cubic SnSrO₃ (#221) by rigid-ion Morse (force field) -> cell volume V 67.32 Å³, number of formula units Z 1
Ta₅Si₃N (#193) by r²SCAN -> unit-cell volume (Z = 2) 257.6 Å³
MgSnPbTe₃ (#5) by MACE-MPA-0 (machine-learned potential) -> conventional cell volume 381.1 Å³, number of formula units Z 2
La₅As₄P (#166) by SevenNet-l3i5 (machine-learned potential) -> conventional cell volume (hexagonal axes) 876.7 Å³, number of formula units Z 3
Re₂NbB (#63) by r²SCAN -> conventional cell volume 209.6 Å³, number of atoms in the cell 16, volume per atom 13.10 Å³
Al₁₅Y₁₆SiO₄₈ (#2) by r²SCAN0 -> volume of the unit cell (Z = 1) 796.0 Å³
Ga₃AlSb₃As (#6) by HSE -> unit cell volume 219.5 Å³, number of formula units Z 1
Sc4HfRu5 (P4/mmm) by r²SCAN -> cell volume V 163.9 Å³, number of atoms in the cell 10
Pt₂TiLi (#225) by GGA-PBEsol -> volume of the unit cell 224.7 Å³, number of atoms in the cell 16
VTi₂NaO₆ (#38) by r²SCAN -> conventional cell volume (Z = 4) 490.8 Å³
WCu (P4/nmm) by EAM (force field) (remark: doubtful: it relaxed to a cell whose proportions differ from the given one's by over 8%) -> unit cell volume 58.17 Å³, number of atoms in the cell 4, volume per atom 14.54 Å³
SnZnCdSe₄ (#82) by PET-OMat-S (machine-learned potential) -> cell volume (Z = 2) 398.8 Å³